DFT results

- MgZnGa2 in P4/mmm: r2SCAN optical absorption per unit volume of a small spherical particle in water between 400 and 700 nm 4.4 μm²/μm³, optical absorption per unit volume of a small spherical particle in water between 700 and 1350 nm 1.5 μm²/μm³
- ZnCaGe in P4/nmm: PBEsol wavenumber of the lowest-lying optical phonon at the Brillouin zone centre (negative if imaginary) 86.63 cm^-1, e-ph resistivity at 300 K (I ∥ ab) 38.99 μΩ cm, ρ_c (phonon-limited, 300 K) 157.7 μΩ cm, λ_ep 0.284, electronic mean free path at T = 300 K 7.941 nm
- InCu2Se2S in Cc: r2SCAN abs(C_Q) for S 8.05 MHz, highest nuclear quadrupole resonance frequency of sulfur 4.03 MHz
- Co(0001) on top of TaSi2(11−21): r2SCAN+rVV10 (remark: this method failed its lab check) work of separation 4.26 J/m², adhesion work (no more than twice the surface energy of the metal) 4.26 J/m², equilibrium wetting angle θ_eq 48 degrees
- NaP15 in P-1, O on the P site (O_P), Wyckoff position 2i (0.11, 0.91, 0.35), at the chemical potential limit that most favours the defect: r2SCAN+rVV10 with HSE06 band edges E_form (E_F at midgap) 1.75 eV
- trigonal trimagnesium diarsenide: r2SCAN magnetic moment 0.00 Bohr magnetons per atom
- Zn2CdSSe2 in Imm2: r2SCAN cell volume per atom 23.6 A^3/atom
- IrTi4S8 in C2/m: r2SCAN Ti 3d PDOS at E_F (states/eV/Ti atom) 1.00, Ir 5d PDOS at E_F (states/eV/Ir atom) 0.83, S 3p PDOS at E_F (states/eV/S atom) 0.12
- molybdenite (moly disulfide) in P63/mmc, Se on the S site (Se_S), on 1 of 16 sublattice sites: DD-RSH-CAM computed widest gap in the density of states around E_F 1.458 eV, computed ε(lowest unoccupied) − ε(highest occupied) 1.458 eV
- aluminum(III) oxide in Pna21, (110) face, outermost layer AlO (out of Al5O8), subsurface Al4O7 (out of Al5O8) and Al6O8: r2SCAN computed surface electronic gap 4.19 eV
- AgCo4Ti3 in R-3m, at the lattice parameters of Ti3Co4Cu: PET-OMat-S (machine-learned potential) Hill-averaged shear modulus G_H 57.42 GPa, E_VRH 157.8 GPa, c11 316.0 GPa, c12 170.8 GPa, c13 149.8 GPa, c33 311.0 GPa
- ZnCaOSe in P63mc: r2SCAN bulk-to-shear modulus ratio 2.06, compressional wave velocity 5.05 km s⁻¹, transverse sound velocity 2.74 km s⁻¹, Debye sound velocity v_D 3.06 km s⁻¹, Debye characteristic temperature 343 K, minimum lattice thermal conductivity κ_min 0.83 W/m-K
- tetragonal MoO2(101) on cubic MgAl2O4(111): r2SCAN+rVV10 closest atomic contact across the interface 1.73 angstrom, interfacial dipole energy 1.88 eV
- MoSnNaF6 in P-31c: HSE06 computed band gap 3.75 eV
- BiRu2Sc in Fm-3m, (110) face, 4.5 Å thick film: PBEsol N(E) within ~0.2 eV of E_F 0.987 states/eV per atom
- InAu6Ag5 in Immm: r2SCAN unscreened Drude plasma energy 8.11 eV, unscreened plasma energy (minimum over polarisation directions) 7.91 eV, localized surface plasmon resonance quality factor −ε_1/ε_2 at 633 nm 3.3, solar energy absorption of an opaque layer 17 %, VLT (10 nm film) 49 %, width of the energy range where the principal components of Re ε differ in sign 0.00 eV
- Ir4MgSr2Sb3 in P-4m2: r2SCAN principal EFG component V_zz at the Sr site 2.66 ×10²¹ V/m², (V_xx − V_yy)/V_zz at the Sr site 0.22, abs(C_Q) for Sr 19.6 MHz, highest nuclear quadrupole resonance frequency of strontium 3.26 MHz, principal EFG component V_zz at the Mg site 0.25 ×10²¹ V/m², (V_xx − V_yy)/V_zz at the Mg site 0.00
- VTiO4 in C2/m, at 600 kelvin: r2SCAN+U lattice component of thermal conductivity (κ_l) 4.7 W/m-K, phonon thermal conductivity of the isotopically pure crystal 4.7 W/m-K, κ_lat (grain size 100 nm) 3.7 W/m-K, lattice heat diffusivity 1.5 mm²/s, volumetric heat capacity at constant volume 3.22 MJ/(m³ K), anharmonic phonon line width in % of frequency (heat-capacity-weighted average) 4.9
- InAg4Sc5 in P4/mmm: r2SCAN shear modulus μ 35.3 GPa, elastic modulus (E) 93.1 GPa, Poisson ratio 0.32, theoretical density 6.27 g/cc, bulk modulus 85.6 GPa, universal anisotropy factor A_U 1.2
- Al3GaAu4Sr2 in P-4m2: r2SCAN lightness in the CIE L*a*b* color space 88, CIELAB a* -2, yellowness (b*) 4, chroma (C*_ab) 4
- Sn3Rh4Sr2Ge in P-4m2: r2SCAN C11 138 GPa, C12 80.1 GPa, C13 87.2 GPa, C33 132 GPa, C44 34.4 GPa, C66 33.7 GPa
- CoMoP in Pnma: r2SCAN cell volume per atom 11.9 A^3/atom
- SnKIO6 in P312: r2SCAN principal EFG component V_zz at the K site -1.96 ×10²¹ V/m², (V_xx − V_yy)/V_zz at the K site 0.00, abs(C_Q) for K 2.85 MHz, highest nuclear quadrupole resonance frequency of potassium 1.43 MHz, principal EFG component V_zz at the Sn site 6.98 ×10²¹ V/m², (V_xx − V_yy)/V_zz at the Sn site 0.00
- SnCuPt6 in P4/mmm: r2SCAN real part of the dielectric constant at a wavelength of 633 nm -7.8, imaginary dielectric function ε_2(633 nm) 35